Computed values

TlSmTe2 in R-3m by r2SCAN+rVV10 → vibrational contribution to the entropy at 50 K 47.2 J/(mol K), vibrational contribution to the entropy at 100 K 100.8 J/(mol K), vibrational contribution to the entropy at 200 K 165.6 J/(mol K), vibrational contribution to the entropy at 298 K 204.4 J/(mol K), vibrational contribution to the entropy at 600 K 273.6 J/(mol K), vibrational contribution to the entropy at 1000 K 324.4 J/(mol K)